First-principles data

| crystal | space group | system | functional | result |
|---|---|---|---|---|
| MnCaSr₃O₆ | No. 167 | (011̄2)-oriented surface, outermost layer half a layer of SrCa, subsurface O, from the bulk band edges | hybrid DFT (HSE06) | surface IP 3.28 eV |
| Hf4ZrSe10 | C2/m | sheet, 2 layers | r2SCAN+D3(BJ)-ATM | surface IP 5.85 eV |
| Zn₂Cd₂S₃Se | No. 160 | (112̄0)-oriented surface, 10.0 Å film | DFT (PBEsol) | surface IP 5.86 eV |
| CuMg2GaS4 | I-42m | (110) surface, ending in CuGaS2 over Mg2S2, from the bulk band edges | DFT (r2SCAN) | surface IP 5.87 eV |
| AlTa₂O₆ | No. 136 | (001)-oriented surface, 17.9 Å film | DFT (PBEsol) | surface IP 5.00 eV |
| aeschynite-type Nb₂CaO₆ | - | (201)-oriented surface | DFT (r2SCAN) | surface IP 6.42 eV |
| ScAgO₂ | No. 194 | (101̄0)-oriented surface | DFT (r2SCAN) | surface IP 5.47 eV |
| Sn₃P₄ | No. 166 | (112̄0)-oriented surface, 8.2 Å film | r2SCAN+D3(BJ)-ATM | surface IP 4.82 eV |
| Sc₂Zn₂O₅ | No. 160 | (112̄0)-oriented surface, outermost layer Sc2Zn2O5, subsurface Sc2Zn2O5, from the bulk band edges | hybrid DFT (HSE06) | surface IP 6.11 eV |
| Ba₂BS₆ | No. 14 | (001)-oriented surface, outermost layer Ba, subsurface S and S, from the bulk band edges | r2SCAN+rVV10 | surface IP 4.97 eV |
| In₂GeS₄ | No. 62 | (301)-oriented surface, outermost layer 2 S, subsurface 2 S and In, from the bulk band edges | DFT (r2SCAN) | surface IP 5.96 eV |
| CdGeTeO₆ | No. 149 | (112̄0)-oriented surface, 10.1 Å film | DFT (PBEsol) | surface IP 7.32 eV |
| CdBa₂B₆O₁₂ | No. 148 | (011̄5)-oriented surface, outermost layer O, subsurface O and O, from the bulk band edges | hybrid DFT (HSE06) | surface IP 7.44 eV |
| arsenopyrite-type RuSbS | - | (010)-oriented surface, outermost layer SbS, subsurface Ru, from the bulk band edges | hybrid DFT (HSE06) | surface IP 5.47 eV |
| NiN₄H₁₀S₂O₈ | No. 2 | (010)-oriented surface, outermost layer H, subsurface O, from the bulk band edges | r2SCAN+U+rVV10 | surface IP 6.56 eV |
| TaBiSrO₆ | No. 163 | (101̄2)-oriented surface, outermost layer 2 O, subsurface O, from the bulk band edges | DFT (r2SCAN) | surface IP 7.61 eV |
| CaCoSi2O6 | C2/c | (010) surface, ending in half a plane of O over Ca, from the bulk band edges | r2SCAN+U | surface IP 6.43 eV |
| Rb2PdC2 | P-3m1 | (11-20) surface, ending in Rb2PdC2 over Rb2PdC2, from the bulk band edges | hybrid DFT (HSE06) | surface IP 3.40 eV |
| FeMnSi₂O₆ | No. 15 | (110)-oriented surface, outermost layer O, subsurface Mn, from the bulk band edges | hybrid DFT (HSE06) | surface IP 6.48 eV |
| HfSi₂O₆ | No. 15 | (111̄)-oriented surface, outermost layer O, subsurface Si, from the bulk band edges | hybrid DFT (HSE06) | surface IP 9.55 eV |
| Ga2Te5 | Cmc21 | sheet, 1 layer | HLE16 | surface IP 6.16 eV |
| Nb₂BaO₆ | No. 51 | (100)-oriented surface, outermost layer half a layer of BaO, subsurface O, from the bulk band edges | DFT (r2SCAN) | surface IP 5.72 eV |
| NiK₂O₂ | - | (110)-oriented slab, about 11 Å thick, with Fe for the outermost Ni | DFT (PBEsol) | IP 3.35 eV |
| V₃Ga₂MgO₈ | No. 12 | (110)-oriented surface, outermost layer Ga, subsurface 3 O, from the bulk band edges | DFT (r2SCAN) | surface IP 4.64 eV |